Task: estimate the r2SCAN+rVV10 result for rhombohedral Ga2Ge3Bi5 (#166).
Answer: unit cell volume (hexagonal axes) 1860 Å³, number of atoms in the cell 60 and volume per atom 31.00 Å³

Task: estimate the r2SCAN+U result for rhombohedral rubidium manganese fluoride (Rb4MnF6) (#167).
Answer: unit cell volume (hexagonal axes) 1283 Å³ and number of atoms in the cell 66

Q: What does r2SCAN give for rhombohedral nickel cobalt silicide (NiCoSi4) (#166)?
A: The unit cell volume (hexagonal axes, 36 atoms) is 455.3 Å³ and the volume per atom is 12.65 Å³.

Q: What does MACE-MPA-0 (machine-learned potential) give for Ga2AlN3 (Cm)?
A: The unit cell volume (Z = 4) is 271.8 Å³ and the volume per atom is 11.33 Å³.

Task: estimate the HSE06 result for trigonal Ta-Nb-W-Co compound TaNb2WCo8 (#156).
Answer: unit cell volume (Z = 1) 145.2 Å³

Task: estimate the revTPSS result for monoclinic Co-Al compound Co6Al19 (#12).
Answer: unit cell volume (Z = 4) 1414 Å³ and volume per atom 14.14 Å³

Task: estimate the r2SCAN result for tetragonal CaNiGe2Si (#107).
Answer: unit cell volume (10 atoms) 173.7 Å³

Task: estimate the r2SCAN result for Rb2CuAuF8 (Immm).
Answer: unit cell volume 394.1 Å³ and number of atoms in the cell 24

Task: estimate the rigid-ion Morse (force field) result for hexagonal strontium oxide (SrO) (#194).
Answer: unit cell volume 83.94 Å³ and number of formula units Z 2

Q: What does LDA give for In3As2Sb (I-4m2)?
A: The unit cell volume (Z = 2) is 355.3 Å³.

Task: estimate the r2SCAN result for Ir3Pt2Sn4Bi2 (P-3m1).
Answer: unit cell volume (11 atoms) 238.3 Å³

Task: estimate the PBE result for tetragonal Ga-Bi compound GaBi (#129).
Answer: unit cell volume 109.5 Å³ and number of formula units Z 2

Q: What does r2SCAN+rVV10 give for cubic manganese rhodium phosphide (Mn7Rh8P) (#221)?
A: The unit cell volume (16 atoms) is 218.2 Å³.

Task: estimate the r2SCAN result for hexagonal scandium osmium boride (ScOs3B2) (#191).
Answer: unit cell volume 76.92 Å³, number of formula units Z 1 and volume per atom 12.82 Å³

Q: What does r2SCAN+rVV10 give for orthorhombic MoO2F2 (#63)?
A: The unit cell volume is 252.4 Å³ and the number of atoms in the cell is 20.

Task: estimate the SOGGA result for CoNiPd2 (P-6m2).
Answer: unit cell volume 100.9 Å³, number of formula units Z 2 and volume per atom 12.62 Å³

Q: What does r2SCAN+rVV10 give for triclinic MgGaAt5 (#2)?
A: The unit cell volume (Z = 2) is 563.2 Å³.

Task: estimate the r2SCAN result for hexagonal vanadium sulfide (VS) (#187).
Answer: unit cell volume 26.26 Å³, number of formula units Z 1 and volume per atom 13.13 Å³

Q: What does r2SCAN give for rhombohedral sodium scandium selenide (NaSc3Se4) (#166)?
A: The unit cell volume (hexagonal axes) is 518.6 Å³ and the number of atoms in the cell is 24.

Task: estimate the optB88-vdW result for cubic Mn-Co-In compound MnCo2In (#225).
Answer: unit cell volume (16 atoms) 211.6 Å³ and volume per atom 13.23 Å³

Task: estimate the r2SCAN result for BaSrThHfO6 (R3).
Answer: unit cell volume (hexagonal axes) 480.3 Å³ and number of atoms in the cell 30

Q: What does r2SCAN give for orthorhombic zirconium ruthenium silicide (ZrRuSi2) (#63)?
A: The unit cell volume (Z = 4) is 244.2 Å³.

Task: estimate the PBE result for tetragonal lead antimonide (PbSb) (#123).
Answer: unit cell volume (2 atoms) 64.31 Å³

Task: estimate the LDA result for Y2SI2 (P-3m1).
Answer: unit cell volume (Z = 1) 138.9 Å³

Task: estimate the r2SCAN result for alpha-AlF3 (R-3c).
Answer: unit cell volume (hexagonal axes, 24 atoms) 257.8 Å³

Task: estimate the PBE result for orthorhombic palladium nickel silicide (PdNiSi2) (#26).
Answer: unit cell volume 109.0 Å³ and number of formula units Z 2

Task: estimate the PBEsol result for RuCu (C2/m).
Answer: unit cell volume 100.6 Å³ and number of atoms in the cell 8

Q: What does r2SCAN give for orthorhombic calcium aluminum sulfide (CaAl2S4) (#70)?
A: The unit cell volume (224 atoms) is 4908 Å³.

Q: What does MACE-MPA-0 (machine-learned potential) give for orthorhombic Ag-Cu-Pd-Sn compound AgCuPdSn (#31)?
A: The unit cell volume is 133.0 Å³, the number of atoms in the cell is 8 and the volume per atom is 16.63 Å³.

Q: What does PBEsol give for tetragonal SbSeO (#139)?
A: The unit cell volume (Z = 4) is 226.1 Å³.

Q: What does CHGNet 0.3.0 (machine-learned potential) give for trigonal cadmium tin sulfide (CdSnS) (#156)?
A: The unit cell volume is 73.22 Å³ and the number of formula units Z is 1.

Task: estimate the PET-MAD-S 1.6 (machine-learned potential) result for trigonal tin silicide (SnSi3) (#156).
Answer: unit cell volume 94.24 Å³, number of formula units Z 1 and volume per atom 23.56 Å³